* Ag2HgSnS3Se (space group Cm): HSE06 conventional cell volume 411.0 Å³, number of formula units Z 2, volume per atom 25.69 Å³
* YCo (space group Cmcm, No. 63): r2SCAN volume of the conventional unit cell 161.1 Å³, number of atoms in the cell 8
* TaNb₂CN₂ (space group Pm, No. 6): PBE unit cell volume (Z = 1) 70.66 Å³
* α-CF₄: HSE06+D3 (remark: doubtful: two programs disagree under rVV10) unit cell volume (20 atoms) 268.5 Å³
* La4LuSc3O12 (space group P-1): r2SCAN unit cell volume 274.4 Å³, number of formula units Z 1
* IrCu2 (space group P-3m1): r2SCAN volume of the conventional unit cell 37.89 Å³, number of formula units Z 1, volume per atom 12.63 Å³
* 2H-InAgO₂ (space group P6₃/mmc, No. 194): SevenNet-l3i5+D3(BJ) (machine-learned potential) cell volume 120.7 Å³, number of formula units Z 2
* CaYS2 (space group P4/nmm): r2SCAN unit cell volume 175.0 Å³, number of atoms in the cell 8
* MgGa₂GeO₆ (space group R3, No. 146): MACE-MPA-0 (machine-learned potential) unit cell volume (hexagonal axes) 300.0 Å³, number of atoms in the cell 30
* ε-NbN (space group P6₃/mmc, No. 194): r2SCAN unit-cell volume (Z = 4) 86.08 Å³
* C14 CeOs₂: PBE unit cell volume 221.6 Å³, number of atoms in the cell 12
* Cd₄MgSe₅ (space group I-4, No. 82): HSE06 unit cell volume 568.8 Å³, number of formula units Z 2, volume per atom 28.44 Å³
* FeB-type TiSi (space group Pnma): PBEsol unit-cell volume (8 atoms) 116.0 Å³
* TaW₂MoN₄ (space group Pmm2, No. 25): vdW-DF2 unit-cell volume (8 atoms) 89.59 Å³, volume per atom 11.20 Å³
* NaCaSb (space group F-43m, No. 216): LDA unit-cell volume 372.7 Å³, number of atoms in the cell 12
* Na3TlBr4 (space group Pmmm): r2SCAN+rVV10 cell volume 230.9 Å³, number of formula units Z 1
* In₃SbTe₂ (space group Immm, No. 71): r2SCAN unit cell volume (Z = 2) 352.4 Å³
* ScNiRh2 (space group P4/mmm): r2SCAN conventional cell volume (4 atoms) 56.16 Å³
* CdSe (space group P42/mnm): PBEsol unit cell volume (8 atoms) 236.0 Å³, volume per atom 29.50 Å³
* Ba₄Ta₆O₁₉ (space group I23, No. 197): r2SCAN unit cell volume (58 atoms) 889.7 Å³, volume per atom 15.34 Å³
* Ti₂TaGe (space group P4/mmm, No. 123): r2SCAN+SOC unit-cell volume 65.28 Å³, number of formula units Z 1, volume per atom 16.32 Å³
* Zr₂Ag (space group I4/mmm, No. 139): PBE cell volume 128.9 Å³, number of atoms in the cell 6
* Si7C (space group Cm): PET-OMAD-S (machine-learned potential) volume of the conventional unit cell (Z = 2) 275.4 Å³, volume per atom 17.21 Å³
* Bi₂WTe₅ (space group C2, No. 5): r2SCAN+rVV10 cell volume (64 atoms) 2083 Å³, volume per atom 32.54 Å³
* Mg2GeSiN4 (space group Pc): PBEsol volume of the conventional unit cell 179.5 Å³, number of atoms in the cell 16
* Ba₂₃AgW₇TcO₄₈ (space group F-43m, No. 216): HSEsol conventional cell volume 5331 Å³, number of atoms in the cell 320
* LaAgO₃ (space group R-3c, No. 167): HSE06 conventional cell volume (hexagonal axes) 401.6 Å³, number of formula units Z 6, volume per atom 13.39 Å³
* BaSnCu₂P₂ (space group P-3m1, No. 164): OFR2 volume of the unit cell 122.5 Å³, number of atoms in the cell 6, volume per atom 20.42 Å³
* CsHgVBr₆ (space group C2, No. 5): r2SCAN+U+rVV10 conventional cell volume 666.7 Å³, number of atoms in the cell 18, volume per atom 37.04 Å³
* Cd₂Al₃ (space group P-3m1, No. 164): rMS-RPBEl cell volume V 106.8 Å³, number of formula units Z 1
* NaMgNdHg (space group F-43m, No. 216): MS2 (remark: not the ground state) cell volume V 427.0 Å³, number of formula units Z 4
* MnRu₄Pb₃ (space group I4/mmm, No. 139): PBEsol cell volume V (Z = 2) 265.3 Å³